Calculated properties

1. CaRhIrAl2 (space group P4/nmm, No. 129): r2SCAN meta-GGA shortest Rh–Al bond length 2.43 Å, shortest Ir–Al bond length 2.49 Å, shortest Ca–Rh bond length 3.20 Å
2. Ag2GaBSe4 (space group I-4, No. 82), (1 0 1) facet, Se termination above Ga, from the bulk band edges: r2SCAN meta-GGA surface EA 4.27 eV